Calculated properties

1. CaSiN2 in I-42d, No. 122: r²SCAN Froehlich coupling parameter of the electron polaron 2.55, stabilisation energy of the electron polaron 182 meV, electron polaron effective mass 2.5 m_e, valence-band Fröhlich constant 2.76, polaronic binding energy of a hole 193 meV, polaron-renormalized hole effective mass 2.8 m_e
2. potassium manganese indium chloride (KMnIn2Cl5) in Cmc2_1, No. 36: r²SCAN+U+rVV10 energy above the ground-state hull 65 meV/atom, mass density 3.33 g/cc